DFT results

DFT (LDA) gives In substituting for Ge in ScZn2Ge [P4/mmm] (1 in 8) a N(E) within ~0.4 eV of EF of 0.319 states/eV per atom. vdW-DF3-opt2 predicts that GePb8C3 [P3m1, trigonal] ((0001) in-plane biaxial strain of +1%) has a N(E) within ~0.4 eV of EF of 0.425 states/eV per atom. rev-vdW-DF2 gives SrMg2Rh [R3m, rhombohedral] a N(E) within ~0.4 eV of EF of 0.545 states/eV per atom. DFT-HSE06 gives Zr5GaSn3 [P63/mcm, hexagonal] a N(E) within ~0.4 eV of EF of 0.501 states/eV per atom. DFT-PBEsol gives TaMoCr2C2 [Pm] a N(E) within ~0.4 eV of EF of 0.738 states/eV per atom. DFT-HSE06 predicts that Ge substituting for Nb in NbAu2 [P6/mmm] (1 in 9) has a N(E) within ~0.4 eV of EF of 0.375 states/eV per atom. r²SCAN+rVV10 gives a neutral Mn vacancy in Nb2CrMn [P4/mmm, tetragonal] (32-atom host supercell) a N(E) within ~0.4 eV of EF of 0.780 states/eV per atom. DFT-PBEsol gives Ag14InSn [P4/mmm, tetragonal] a N(E) within ~0.4 eV of EF of 0.282 states/eV per atom. DFT-PBEsol predicts that CoRhIn4 [Pmmm, orthorhombic] (superlattice with 1/1 periodicity) has a N(E) within ~0.4 eV of EF of 0.587 states/eV per atom. DFT-r2SCAN predicts that ScNi2Au [P4/mmm, tetragonal] (remark: doubtful) has a N(E) within ~0.4 eV of EF of 0.340 states/eV per atom. DFT-r2SCAN gives NiCu2Al [P4/mmm, tetragonal] a N(E) within ~0.4 eV of EF of 0.400 states/eV per atom. DFT-HSE06 gives a neutral S vacancy (site 2 of 3) in Sc8P3S4 [C2/m, monoclinic] (30-atom host supercell) a N(E) within ~0.4 eV of EF of 0.368 states/eV per atom. DFT-PBEsol predicts that Cr4ZrSe8 [P-3m1, trigonal] (ferromagnetic (10-10) sheets with alternating magnetization) has a N(E) within ~0.4 eV of EF of 0.422 states/eV per atom, a maximum atom-resolved spin moment of 2.604 Bohr magnetons and an energy relative to the FM-initialized state of 14.02 meV per Cr atom. optB86b-vdW gives Hf substituting for Nb in Nb4N5 [I4/m] (25% Hf) a N(E) within ~0.4 eV of EF of 0.228 states/eV per atom. MS-B86bl predicts that Mo2N [Pmmn] has a N(E) within ~0.4 eV of EF of 0.394 states/eV per atom. DFT-PBEsol gives neutral Rh on the In site in RhPt5In2 [Pbam, orthorhombic] (32-atom host supercell) a N(E) within ~0.4 eV of EF of 0.883 states/eV per atom. OFR2 gives Ta8Ge3C [P422, tetragonal] a N(E) within ~0.4 eV of EF of 0.502 states/eV per atom. DFT-HSE06 gives a neutral Zn vacancy (next to 3 Si) in Ca2Zn2SiGe [P-6m2, hexagonal] (24-atom host supercell) a N(E) within ~0.4 eV of EF of 0.183 states/eV per atom. DFT-r2SCAN gives Se substituting for O in HfZr3O [R-3m, rhombohedral] (1 out of 7) a N(E) within ~0.4 eV of EF of 0.715 states/eV per atom. HSEsol predicts that Ca4Cu3Zn [Pmm2, orthorhombic] has a N(E) within ~0.4 eV of EF of 0.491 states/eV per atom. mBEEF gives BaRh2In [R-3m] a N(E) within ~0.4 eV of EF of 0.686 states/eV per atom. DFT-PBEsol gives PtNiGe2 [Pm] (+2.4% biaxial strain in the (100) plane, other dimensions held) a N(E) within ~0.4 eV of EF of 0.328 states/eV per atom, a strain energy of 17.61 meV/atom and an avg. in-plane stress (+ = tension) of 7.686 GPa. DFT-r2SCAN predicts that Ag substituting for Ru in YRuIrB2 [I-4m2, tetragonal] (1 out of 5) has a N(E) within ~0.4 eV of EF of 0.304 states/eV per atom. SG4 gives Sr substituting for Ba in BaZn2GeSi [I4mm, tetragonal] (1 out of 5) a N(E) within ~0.4 eV of EF of 0.200 states/eV per atom. optB88-vdW predicts that Ga substituting for Al in ScNiAl [P31m, trigonal] (1 out of 9) (remark: doubtful: the cell's symmetry or starting geometry may have kept it from a lower structure) has a N(E) within ~0.4 eV of EF of 0.709 states/eV per atom. DFT-HSE06 gives MoAl5 [P6322] a N(E) within ~0.4 eV of EF of 0.150 states/eV per atom. DFT-r2SCAN gives neutral Ru on the Ag site in Nb2MoRu4Ag [P4/mmm, tetragonal] (32-atom host supercell) a N(E) within ~0.4 eV of EF of 0.881 states/eV per atom. r²SCAN+rVV10 predicts that As substituting for Te (site 3 of 6) in Sc2Ge3Te6 [Cm, monoclinic] (1 out of 18) has a N(E) within ~0.4 eV of EF of 0.166 states/eV per atom. vdW-DF-cx predicts that ScHfZr2 [P4/mmm, tetragonal] has a N(E) within ~0.4 eV of EF of 1.452 states/eV per atom. DFT (LDA) predicts that Zr4NbAu3 [P4/mmm, tetragonal] has a N(E) within ~0.4 eV of EF of 1.098 states/eV per atom. vdW-DF-cx gives Sn substituting for In in Mg3HfIn4 [C2/m, monoclinic] (1 out of 16) a N(E) within ~0.4 eV of EF of 0.468 states/eV per atom. DFT-HSE06 gives NbW2MoS8 [P3m1, trigonal] (uniaxially strained by +2.4% along [1-100]) a N(E) within ~0.4 eV of EF of 0.169 states/eV per atom.